Calculations on rhombohedral BaTiO3 (11-20) on Bi2Se3 (0001) with r2SCAN+rVV10 with HSE06 band edges yield an E_v(BaTiO3) - E_v(Bi2Se3) of -1.24 eV.
Calculations on P63/mmc BN(0001) on P41212 TeO2(101) with r2SCAN+rVV10 with HSE06 band edges yield an E_v(BN) - E_v(TeO2) of 0.321 eV and an E_c(BN) - E_c(TeO2) of 1.71 eV.